Simulation summary

Crystal & Space group & Theory & Result \\
\hline
N4NbO4Ta3 & Cm & vdW-DF-cx & volume of the conventional unit cell 323.6 Å³; number of formula units Z 2; volume per atom 13.48 Å³ \\
BiGaPd4Y4 & P4/m & PET-OMAD-S (machine-learned potential) & unit cell volume 212.1 Å³; number of formula units Z 1; volume per atom 21.21 Å³ \\
CdAl2Se4 (cadmium aluminum selenide) & Cccm & MACE-MPA-0 (machine-learned potential) & cell volume 700.0 Å³; number of formula units Z 4; volume per atom 25.00 Å³ \\
Ta3W2 & C2/m & r²SCAN+SOC & cell volume 170.3 Å³; number of atoms in the cell 10; volume per atom 17.03 Å³ \\
LaSnTe3 & C2/m & r²SCAN+rVV10 & volume of the unit cell 710.2 Å³; number of atoms in the cell 20 \\
InN2Sc & C2/m & PET-OMAD-S (machine-learned potential) & volume of the conventional unit cell 380.6 Å³; number of atoms in the cell 32 \\
Ge2HfO8Si & C2/m & AM05 & volume of the unit cell 234.9 Å³; number of formula units Z 2 \\
CuZnVO4 & R3 & r²SCAN+U+rVV10 & cell volume V (hexagonal axes, 126 atoms) 1692 Å³ \\
CoRh & Fd-3m & MACE-MPA-0 (machine-learned potential) & unit cell volume 416.3 Å³; number of formula units Z 16 \\
TaInSeCl4 & C2 & SevenNet-l3i5 (machine-learned potential) & unit cell volume (Z = 2) 463.0 Å³ \\
C3H3BrN2S3 & P21/m & r²SCAN+D3(BJ) & cell volume V 390.8 Å³; number of atoms in the cell 24 \\
FeIrNi14 & Amm2 & r2SCAN & conventional cell volume 350.1 Å³; number of atoms in the cell 32 \\
ZnAl2GeN4 & Pm & PBE & volume of the unit cell 90.20 Å³; number of formula units Z 1 \\
Y3TaO7 & C2221 & r2SCAN & unit cell volume (44 atoms) 585.2 Å³ \\
BaCrMoTe4 & Pnma & r2SCAN & unit cell volume (Z = 4) 829.4 Å³ \\
O6PSc & P21/c & r2SCAN & unit cell volume 542.4 Å³; number of atoms in the cell 32 \\